At the HSE06 + SOC level, holes in YAgMo2O8 [C2/m] shows a thermoelectric power at 900 K and a carrier density of 1e+18 cm⁻³ of 763 μV K⁻¹, a thermoelectric power at 900 K and a carrier density of 1e+19 cm⁻³ of 564 μV K⁻¹, a thermoelectric power at 900 K and a carrier density of 1e+20 cm⁻³ of 366 μV K⁻¹ and a thermoelectric power at 900 K and a carrier density of 1e+21 cm⁻³ of 166 μV K⁻¹.
According to HSE06 + SOC, electron transport in Ba2F2S3Sn [Pnma, no. 62] has a thermoelectric power at 900 K and a carrier density of 1e+18 cm⁻³ of -646 μV K⁻¹, a thermoelectric power at 900 K and a carrier density of 1e+19 cm⁻³ of -449 μV K⁻¹, a thermoelectric power at 900 K and a carrier density of 1e+20 cm⁻³ of -254 μV K⁻¹ and a thermoelectric power at 900 K and a carrier density of 1e+21 cm⁻³ of -80 μV K⁻¹.
At the r²SCAN + SOC level, electron transport in AgB3O5 [Pna21, no. 33] shows a thermoelectric power at 900 K and a carrier density of 1e+18 cm⁻³ of -632 μV K⁻¹, a thermoelectric power at 900 K and a carrier density of 1e+19 cm⁻³ of -435 μV K⁻¹, a thermoelectric power at 900 K and a carrier density of 1e+20 cm⁻³ of -243 μV K⁻¹ and a thermoelectric power at 900 K and a carrier density of 1e+21 cm⁻³ of -92 μV K⁻¹.
At the r²SCAN + SOC level, electron transport in pyrochlore yttrium hafnate shows a thermoelectric power at 900 K and a carrier density of 1e+18 cm⁻³ of -593 μV K⁻¹, a thermoelectric power at 900 K and a carrier density of 1e+19 cm⁻³ of -396 μV K⁻¹, a thermoelectric power at 900 K and a carrier density of 1e+20 cm⁻³ of -207 μV K⁻¹ and a thermoelectric power at 900 K and a carrier density of 1e+21 cm⁻³ of -64 μV K⁻¹.
According to HSE06 + SOC, hole carriers in AgGaS3Zn [Cm, no. 8] has a thermoelectric power at 900 K and a carrier density of 1e+18 cm⁻³ of 704 μV K⁻¹, a thermoelectric power at 900 K and a carrier density of 1e+19 cm⁻³ of 506 μV K⁻¹, a thermoelectric power at 900 K and a carrier density of 1e+20 cm⁻³ of 308 μV K⁻¹ and a thermoelectric power at 900 K and a carrier density of 1e+21 cm⁻³ of 116 μV K⁻¹.
At the HSE06 + SOC level, electron transport in AgF3Rb [I4/mcm, no. 140] shows a thermoelectric power at 900 K and a carrier density of 1e+18 cm⁻³ of -5 μV K⁻¹, a thermoelectric power at 900 K and a carrier density of 1e+19 cm⁻³ of -5 μV K⁻¹, a thermoelectric power at 900 K and a carrier density of 1e+20 cm⁻³ of -6 μV K⁻¹ and a thermoelectric power at 900 K and a carrier density of 1e+21 cm⁻³ of -4 μV K⁻¹.
At the r²SCAN + SOC level, holes in Ba4AsPO [Cmcm] (remark: The undoped crystal's own electrons and holes change the coefficient by 10 μV/K or more up to 10¹⁸ per cm³ at 900 K, and the second set's often at heavier doping and lower temperature too. Those values hang on the gap, and on giving electrons and holes the same relaxation time. r2SCAN usually makes a gap too narrow. HSE06 gives these bands a gap of 1.19 eV) shows a thermoelectric power at 900 K and a carrier density of 1e+18 cm⁻³ of 480 μV K⁻¹, a thermoelectric power at 900 K and a carrier density of 1e+19 cm⁻³ of 508 μV K⁻¹, a thermoelectric power at 900 K and a carrier density of 1e+20 cm⁻³ of 320 μV K⁻¹ and a thermoelectric power at 900 K and a carrier density of 1e+21 cm⁻³ of 154 μV K⁻¹.
At the r²SCAN + SOC level, electron transport in AsInTeZn [R3m, no. 160] (remark: The undoped crystal's own electrons and holes change the coefficient by 10 μV/K or more up to 10¹⁸ per cm³ at 900 K, and the second set's often at heavier doping and lower temperature too. Those values hang on the gap, and on giving electrons and holes the same relaxation time. r2SCAN usually makes a gap too narrow. HSE06 gives these bands a gap of 0.81 eV) shows a thermoelectric power at 900 K and a carrier density of 1e+18 cm⁻³ of -246 μV K⁻¹ and a thermoelectric power at 900 K and a carrier density of 1e+19 cm⁻³ of -134 μV K⁻¹.
According to HSE06 + SOC, electron transport in La2O11Te4 [C2/c, no. 15] has a thermoelectric power at 900 K and a carrier density of 1e+18 cm⁻³ of -751 μV K⁻¹, a thermoelectric power at 900 K and a carrier density of 1e+19 cm⁻³ of -553 μV K⁻¹, a thermoelectric power at 900 K and a carrier density of 1e+20 cm⁻³ of -355 μV K⁻¹ and a thermoelectric power at 900 K and a carrier density of 1e+21 cm⁻³ of -162 μV K⁻¹.
At the HSE06 + SOC level, electron transport in C4H7ClN2Na2O4S [Imma, no. 74] shows a thermoelectric power at 900 K and a carrier density of 1e+18 cm⁻³ of -709 μV K⁻¹, a thermoelectric power at 900 K and a carrier density of 1e+19 cm⁻³ of -511 μV K⁻¹, a thermoelectric power at 900 K and a carrier density of 1e+20 cm⁻³ of -312 μV K⁻¹ and a thermoelectric power at 900 K and a carrier density of 1e+21 cm⁻³ of -114 μV K⁻¹.
At the r²SCAN + SOC level, hole carriers in tungsten ditelluride [R3m, no. 160] (remark: The undoped crystal's own electrons and holes change the coefficient by 10 μV/K or more up to 10¹⁹ per cm³ at 900 K, and the second set's often at heavier doping and lower temperature too. Those values hang on the gap, and on giving electrons and holes the same relaxation time. r2SCAN usually makes a gap too narrow. HSE06 gives these bands a gap of 0.96 eV) shows a thermoelectric power at 900 K and a carrier density of 1e+18 cm⁻³ of 58 μV K⁻¹, a thermoelectric power at 900 K and a carrier density of 1e+19 cm⁻³ of 405 μV K⁻¹, a thermoelectric power at 900 K and a carrier density of 1e+20 cm⁻³ of 253 μV K⁻¹ and a thermoelectric power at 900 K and a carrier density of 1e+21 cm⁻³ of 105 μV K⁻¹.
At the HSE06 + SOC level, electrons in YPSe4 [P-1] shows a thermoelectric power at 900 K and a carrier density of 1e+18 cm⁻³ of -666 μV K⁻¹, a thermoelectric power at 900 K and a carrier density of 1e+19 cm⁻³ of -468 μV K⁻¹, a thermoelectric power at 900 K and a carrier density of 1e+20 cm⁻³ of -273 μV K⁻¹ and a thermoelectric power at 900 K and a carrier density of 1e+21 cm⁻³ of -104 μV K⁻¹.
According to r²SCAN + SOC, electron transport in neodymium hydroxychloride [P21/m, no. 11] has a thermoelectric power at 900 K and a carrier density of 1e+18 cm⁻³ of -650 μV K⁻¹, a thermoelectric power at 900 K and a carrier density of 1e+19 cm⁻³ of -452 μV K⁻¹, a thermoelectric power at 900 K and a carrier density of 1e+20 cm⁻³ of -261 μV K⁻¹ and a thermoelectric power at 900 K and a carrier density of 1e+21 cm⁻³ of -108 μV K⁻¹.
According to r²SCAN + SOC, hole carriers in CdHgS2 [P-4m2, no. 115] (remark: The undoped crystal's own electrons and holes change the coefficient by 10 μV/K or more up to 10¹⁸ per cm³ at 600 K and up to 10¹⁹ at 900 K, and the second set's often at heavier doping and lower temperature too. Those values, of which some even have their sign reversed, hang on the gap, and on giving electrons and holes the same relaxation time. r2SCAN usually makes a gap too narrow. HSE06 gives these bands a gap of 1.22 eV) has a thermoelectric power at 900 K and a carrier density of 1e+18 cm⁻³ of -10 μV K⁻¹, a thermoelectric power at 900 K and a carrier density of 1e+19 cm⁻³ of 498 μV K⁻¹, a thermoelectric power at 900 K and a carrier density of 1e+20 cm⁻³ of 335 μV K⁻¹ and a thermoelectric power at 900 K and a carrier density of 1e+21 cm⁻³ of 153 μV K⁻¹.
At the r²SCAN + SOC level, electron transport in sylvite (potassium chloride) shows a thermoelectric power at 900 K and a carrier density of 1e+18 cm⁻³ of -534 μV K⁻¹, a thermoelectric power at 900 K and a carrier density of 1e+19 cm⁻³ of -337 μV K⁻¹ and a thermoelectric power at 900 K and a carrier density of 1e+20 cm⁻³ of -155 μV K⁻¹.
According to HSE06 + SOC, electrons in PbTe2 [Pa-3] has a thermoelectric power at 900 K and a carrier density of 1e+18 cm⁻³ of 74 μV K⁻¹, a thermoelectric power at 900 K and a carrier density of 1e+19 cm⁻³ of 35 μV K⁻¹, a thermoelectric power at 900 K and a carrier density of 1e+20 cm⁻³ of -201 μV K⁻¹ and a thermoelectric power at 900 K and a carrier density of 1e+21 cm⁻³ of -138 μV K⁻¹.